Simulation summary

r2SCAN+rVV10 predicts that cubic CaTe(100) deposited on cubic ZrO2(111) has a work of separation of 0.626 J/m², a shortest distance across of 2.29 Å and an interface dipole of 0.116 eV. DFT-r2SCAN gives Al11O15N (P1) (remark: signs depend on the cell's orientation) a second-harmonic coefficient (d33) of -0.19 pm/V, a second-harmonic coefficient (d16) of -0.15 pm/V, a second-harmonic coefficient (d23) of 0.09 pm/V, a second-harmonic coefficient (d31) of 0.05 pm/V, a second-harmonic coefficient (d12) of 0.05 pm/V and a second-harmonic coefficient (d22) of -0.05 pm/V. PET-OMat-S (machine-learned potential) predicts that Co substituting for C in SiC2N4 (Pn-3m) (1 in 16) has a substitution energy of 4.15 eV. Boltzmann equation in PET-MAD, on a structure that the potential relaxed and DFT didn't predicts that ZnGa2GeN4 (Pmn2_1) (temperature: 300) has a share of the lattice thermal conductivity that is tunnelling between modes at 300 K by the Boltzmann equation in a learned potential of 0.26 %, a share of the heat-carrying phonons' scattering that is by four-phonon collisions at 300 K by the Boltzmann equation in a learned potential of 4.2 %, a free path beyond which half of the heat is carried at 300 K by the Boltzmann equation in a learned potential of 524.1 nm, a lattice thermal conductivity along a at 300 K by the Boltzmann equation in a learned potential of 92.59 W/(m K), a lattice thermal conductivity along b at 300 K by the Boltzmann equation in a learned potential of 95.21 W/(m K) and a lattice thermal conductivity along c at 300 K by the Boltzmann equation in a learned potential of 92.37 W/(m K). DFT-r2SCAN gives Sr2Sn3O8 (C2/m) a static permittivity of 8.8. DFT-r2SCAN predicts that BaSrAu2 (Amm2) has a bulk modulus of 38 GPa. DFT-r2SCAN gives NiTi6N3 (P2_1/m) a mean Bader charge (Ni) of -1.75 e, a mean Bader charge (Ti) of 1.25 e and a mean Bader charge (N) of -1.92 e. r2SCAN+rVV10 predicts that monoclinic Hf2Te(001) deposited on cubic ZrO2(110) (remark: this method failed a lab check: work of separation) has a work of separation of 1.08 J/m².